{"formula": "Al2NP", "sg": "#160", "case": "under biaxial strain of +1.5% in the (0001) plane", "xc": "PBE+D3(BJ)", "energy relative to the unstrained cell [meV/atom]": 4.679, "mean in-plane stress, positive in tension [GPa]": 3.363}
{"formula": "B1 SrS", "case": "under uniaxial strain of -1% in the [001] direction", "xc": "MACE-MPA-0 (machine-learned potential)", "energy relative to the unstrained cell [meV/atom]": 0.904, "uniaxial stress, positive in tension [GPa]": -1.067}
{"formula": "Cu6SbAsS8", "sg": "#6", "case": "under biaxial strain of -2.4% in the (100) plane", "xc": "PET-OMAD-S (machine-learned potential)", "energy relative to the unstrained cell [meV/atom]": 9.715, "mean in-plane stress, positive in tension [GPa]": -3.606}
{"formula": "PdAuSn8", "sg": "#21", "case": "under biaxial strain of +1% in the (001) plane", "xc": "GGA-PBE", "remark": "doubtful", "energy relative to the unstrained cell [meV/atom]": 1.401}
{"formula": "rock salt NaBr", "case": "under uniaxial strain of -2% in the [001] direction", "xc": "WC", "energy relative to the unstrained cell [meV/atom]": 1.518, "uniaxial stress, positive in tension [GPa]": -0.932}
{"formula": "AlN", "case": "under biaxial strain of -1% in the (0001) plane", "xc": "MEAM (force field)", "energy relative to the unstrained cell [meV/atom]": 2.347, "mean in-plane stress, positive in tension [GPa]": -3.698}
{"formula": "HfPtS4", "sg": "#10", "case": "biaxially strained by +1.6% in the (001) plane, cell otherwise fixed", "xc": "LDA (VWN)", "remark": "doubtful: it includes the strain energy of another functional's geometry", "energy relative to the unstrained cell [meV/atom]": 10.03}
{"formula": "ordered CdS0.5Te0.5", "sg": "#156", "case": "under biaxial strain of +3% in the (0001) plane", "xc": "GGA-PBEsol", "energy relative to the unstrained cell [meV/atom]": 12.19, "mean in-plane stress, positive in tension [GPa]": 2.172}
{"formula": "alpha-quartz SiO2", "sg": "P3221", "case": "+1.6% biaxial strain in the (0001) plane", "xc": "HSE", "remark": "doubtful: it includes the strain energy of another functional's geometry", "energy relative to the unstrained cell [meV/atom]": -5.221}
{"formula": "Fe5Ni", "sg": "C2/m", "case": "-1.2% uniaxial strain along [010]", "xc": "PET-OMat-S (machine-learned potential)", "energy relative to the unstrained cell [meV/atom]": 0.445, "uniaxial stress, positive in tension [GPa]": -1.047}
{"formula": "wurtzite ZnS", "sg": "#186", "case": "under biaxial strain of +1.5% in the (0001) plane", "xc": "Stillinger-Weber (force field)", "energy relative to the unstrained cell [meV/atom]": 2.545, "mean in-plane stress, positive in tension [GPa]": 1.373}
{"formula": "Hf2SnSiO8", "sg": "Cmm2", "case": "+1.5% biaxial strain in the (010) plane", "xc": "GGA-PBE", "remark": "doubtful", "energy relative to the unstrained cell [meV/atom]": 7.522}